DFT results

SrCd2Sb2 (P-3m1) was studied in r2SCAN + SOC (remark: The undoped crystal's own electrons and holes change the coefficient by 10 μV/K or more up to 10¹⁸ per cm³ at 300 K, up to 10¹⁹ at 600 K and up to 10¹⁹ at 900 K, and the second set's often at heavier doping and lower temperature too. Those values, of which some even have their sign reversed, hang on the gap, and on giving electrons and holes the same relaxation time. r2SCAN usually makes a gap too narrow. HSE06 gives these bands a gap of 0.40 eV), where its Seebeck tensor component Saa at 300 K without doping equals -194 μV K⁻¹, its Seebeck tensor component Saa at 600 K without doping equals -178 μV K⁻¹, its Seebeck tensor component Saa at 900 K without doping equals -146 μV K⁻¹, its c-axis Seebeck coefficient αc (undoped, T = 300 K) equals 336 μV K⁻¹, its c-axis Seebeck coefficient αc (undoped, T = 600 K) equals 351 μV K⁻¹ and its c-axis Seebeck coefficient αc (undoped, T = 900 K) equals 312 μV K⁻¹.
hexagonal Ba1 Nb1 O3 (No. 194) was studied in r2SCAN + SOC (remark: The undoped crystal's own electrons and holes change the coefficient by 10 μV/K or more up to 10¹⁹ per cm³ at 300 K, up to 10²⁰ at 600 K and up to 10²⁰ at 900 K, and the second set's often at heavier doping and lower temperature too. Those values hang on the gap, and on giving electrons and holes the same relaxation time. r2SCAN usually makes a gap too narrow. HSE06 gives these bands a gap of 0.84 eV), where its intrinsic Seebeck coefficient at 300 K equals 79 μV K⁻¹ and its intrinsic Seebeck coefficient at 600 K equals 54 μV K⁻¹.